Calculated properties

formula & symmetry & functional & remark & result \\
\hline
C$_{12}$H$_{12}$CuN$_2$O$_2$S & P$\bar{1}$ & r2SCAN+rVV10 & - & energy above the convex hull 250 meV per atom; E$_{coh}$ per atom 4.87 eV/atom; density ρ 1.69 g/cc \\
SrNb$_6$O$_{16}$ & Amm2 & r²SCAN & - & energy above the convex hull 19 meV per atom; E$_{coh}$ per atom 6.70 eV/atom; density ρ 5.04 g/cc \\
Rb$_2$NaCeCl$_6$ & Fm$\bar{3}$m & r2SCAN+U & - & energy above the convex hull 46 meV per atom; density ρ 2.83 g/cc \\
KCeZnTe$_3$ & Cmcm & r2SCAN+rVV10 & - & energy above the convex hull 20 meV per atom; E$_{coh}$ per atom 3.68 eV/atom; density ρ 5.08 g/cc; formation enthalpy with spin-orbit coupling -1.261 eV/atom \\
PbSiH$_2$F$_8$ & C2/m & r2SCAN+rVV10 & - & energy above the convex hull 71 meV per atom; E$_{coh}$ per atom 4.26 eV/atom; density ρ 4.67 g/cc; formation enthalpy with spin-orbit coupling -2.589 eV/atom \\
Cs3Er3US8 & R-3m & r2SCAN+rVV10 & 4f levels left out & energy above the convex hull 0.0 meV per atom; density ρ 5.18 g/cc; net magnetisation without the 4f contribution 0.00 μB per formula unit \\
K$_3$La$_2$SmTe$_6$ & C2/m & r2SCAN+rVV10 & 4f levels left out & energy above the convex hull 2 meV per atom; density ρ 4.83 g/cc; formation enthalpy with spin-orbit coupling -1.706 eV/atom \\
AgFeP$_2$O$_7$ & P2$_1$/c & r2SCAN+U & - & energy above the convex hull 0.0 meV per atom; density ρ 4.26 g/cc \\
Rb$_4$CoO$_4$ & P4$_2$/nmc & r2SCAN+U & - & energy above the convex hull 23 meV per atom; density ρ 4.24 g/cc \\
CuMg$_{30}$ZnO$_{32}$ & P4/mmm & r²SCAN & - & energy above the convex hull 12 meV per atom; E$_{coh}$ per atom 5.16 eV/atom; density ρ 3.82 g/cc \\
LiCuF2 & R-3m & r²SCAN & - & energy above the convex hull 51 meV per atom; E$_{coh}$ per atom 4.03 eV/atom; density ρ 4.35 g/cc \\
K2CuP2O7 & Pnma & r²SCAN & - & energy above the convex hull 0.0 meV per atom; E$_{coh}$ per atom 4.89 eV/atom; density ρ 2.93 g/cc \\
CsTlSO4 & Cmcm & r²SCAN & - & energy above the convex hull 33 meV per atom; E$_{coh}$ per atom 4.12 eV/atom; density ρ 5.21 g/cc; formation enthalpy with spin-orbit coupling -1.650 eV/atom \\
ZrSnSe$_4$ & Imm2 & r2SCAN+rVV10 & - & energy above the convex hull 58 meV per atom; E$_{coh}$ per atom 4.32 eV/atom; density ρ 5.49 g/cc; formation enthalpy with spin-orbit coupling -0.945 eV/atom \\
Li$_2$SrSe$_2$ & P$\bar{3}$m1 & r²SCAN & - & energy above the convex hull 12 meV per atom; E$_{coh}$ per atom 3.80 eV/atom; density ρ 3.71 g/cc \\
CdRuCl$_6$ & C2/m & r2SCAN+rVV10 & - & energy above the convex hull 75 meV per atom; E$_{coh}$ per atom 2.94 eV/atom; density ρ 3.14 g/cc \\
Eu$_2$TeI$_2$ & R$\bar{3}$m & r2SCAN+rVV10 & - & energy above the convex hull 9 meV per atom; E$_{coh}$ per atom 3.93 eV/atom; density ρ 5.72 g/cc; formation enthalpy with spin-orbit coupling -1.876 eV/atom \\
C$_{11}$H$_8$N$_2$ & Fdd2 & r2SCAN+rVV10 & - & energy above the convex hull 242 meV per atom; E$_{coh}$ per atom 5.31 eV/atom; density ρ 1.36 g/cc \\
Fr$_3$Mg$_2$H$_7$ & I4/mmm & r²SCAN & - & energy above the convex hull 52 meV per atom; density ρ 5.36 g/cc; formation enthalpy with spin-orbit coupling -0.251 eV/atom \\
Mn$_2$AsPO$_7$ & Cm & r2SCAN+U & - & energy above the convex hull 5 meV per atom; density ρ 4.10 g/cc \\
Cs$_3$HgF$_6$ & P2$_1$/c & r²SCAN & - & energy above the convex hull 14 meV per atom; E$_{coh}$ per atom 3.10 eV/atom; density ρ 5.04 g/cc; formation enthalpy with spin-orbit coupling -2.330 eV/atom \\
Cs$_4$HgP$_2$S$_8$ & P$\bar{1}$ & r2SCAN+rVV10 & - & energy above the convex hull 0.0 meV per atom; E$_{coh}$ per atom 3.36 eV/atom; density ρ 3.81 g/cc; formation enthalpy with spin-orbit coupling -0.993 eV/atom \\
Rb2MnSc2S6 & C2/m & r²SCAN & - & energy above the convex hull 31 meV per atom; E$_{coh}$ per atom 4.42 eV/atom; density ρ 3.10 g/cc \\
Ba4CeTh3As8 & R-3m & r2SCAN+rVV10 & - & energy above the convex hull 7 meV per atom; E$_{coh}$ per atom 5.11 eV/atom; density ρ 6.56 g/cc; formation enthalpy with spin-orbit coupling -1.565 eV/atom \\